First-principles data

ZrPt3O (Pm-3m) by DFT-PBEsol -> B_0 202 GPa
Ta4Cu2O11 (C2/c) by DFT-r2SCAN -> B_0 195 GPa
BaMgGa3 (I-4m2) by DFT-PBEsol -> B_0 48 GPa
CeAl2 (Fd-3m) by AM05 -> B_0 78 GPa [observed: bulk modulus 62 GPa (C15 Laves, powder, 298 K, Murnaghan fit below 15 GPa, helium medium, high-pressure XRD)]
VZr11O24 (P1) by r²SCAN+U -> B_0 204 GPa
PdGeTeS2 (C2/m) by r²SCAN+rVV10 -> B_0 27 GPa
PtMn4Ta (F-43m) by DFT-PBEsol -> B_0 291 GPa
Ba4AsTe2Br (I4/mmm), in the unit cell of Ba4SbTe2Br by PET-OMAD-S+D3(BJ) (machine-learned potential) -> B_0 28 GPa
BaPtO3 (Cmcm) by MACE-MPA-0 (machine-learned potential) -> B_0 131 GPa
Zr2N (P42/mnm) by DFT-PBEsol -> B_0 188 GPa
YCoRu (Imma) by DFT-r2SCAN -> B_0 134 GPa
Ru2Tm3Ge3 (Cmcm) by DFT-r2SCAN -> B_0 117 GPa
Ni5Fe7 (P4/mmm) by DFT-r2SCAN -> B_0 185 GPa
SnRhBa (C2/m) by DFT-r2SCAN -> B_0 34 GPa
CaPtAu (Imma) by DFT-r2SCAN -> B_0 121 GPa
AlW4Nb5 (P4/mmm) by DFT-r2SCAN -> B_0 218 GPa
Pb2Ag6Ca (P4/mmm) by DFT-r2SCAN -> B_0 59 GPa
Ag16Ta15WO48 (R-3) by DFT-r2SCAN -> B_0 193 GPa
Al9Ni3Y (R32) by DFT-r2SCAN -> B_0 114 GPa
HfRu8Si7 (R-3m) by DFT-r2SCAN -> B_0 267 GPa
C15H30O4 (P1) by r²SCAN+rVV10 -> B_0 15 GPa
AlNi4Ca2Ge3 (P-4m2) by DFT-r2SCAN -> B_0 106 GPa
UO2Br (Cmcm) by r²SCAN+rVV10 -> B_0 51 GPa
Pt6Pd2La2Sb (Amm2) by DFT-r2SCAN -> B_0 143 GPa